DFT results

Na2HfSi2O7 in P-1, V_Hf defect; r2SCAN with HSE06 band edges; E(3−/4−) - E_VBM: 3.83 eV; E_CBM - E(3−/4−): 2.64 eV
ordered Rb0.5Na0.5Mg0.5Cd0.5Bi in Pmm2; hybrid DFT (HSE06) (remark: doubtful: it includes the strain energy of another functional's geometry); RbNaMg2Bi2–RbNaCd2Bi2 mixing energy (P4mm endmembers as reference): -5.573 meV atom⁻¹
B4P2AsSb in P3m1; DFT (PBEsol) (remark: without LO-TO splitting); highest-frequency Γ mode without LO–TO splitting: 753 cm⁻¹
C7H6CuIN4 in C2; r2SCAN+rVV10; energy above the hull (EAH): 243 meV atom⁻¹; cohesive energy: 4.86 eV per atom; ρ_calc: 2.48 g cm⁻³; heat of formation with spin-orbit effects included: 0.024 eV per atom